Simulation summary

formula & space group & system & method & result \\
\hline
Ba$_3$P$_6$O$_6$N$_8$ & P$\bar{3}$ & O self-interstitial, in equilibrium with the host's decomposition products & r2SCAN with HSE06 band edges & defect formation energy at the valence band maximum (q = +1) 3.67 eV; defect formation energy at the valence band maximum (q = -1) 6.20 eV; defect formation energy at the valence band maximum (q = -2) 8.00 eV \\
IrRuMoO$_6$ & P3m1 & - & PBEsol & lowest zone-center optical phonon frequency (negative if imaginary) 148.0 cm^-1 \\